DFT results

Crystal & Space group & Method & Result \\
\hline
HfZr2NbN4 & I-4m2 & PBEsol & lowest optical phonon frequency at Γ (imaginary shown as negative) 144.7 1/cm; basal-plane resistivity due to electron-phonon scattering at 300 K 25.05 micro-ohm cm; phonon resistivity ρph parallel to c at T = 300 K 27.12 micro-ohm cm; λep 1.368; electronic mean free path ℓ at 300 K 2.886 nm \\
Tl2BaHgF6 & R-3 & r2SCANh & average volume per atom 20.6 Å^3/atom \\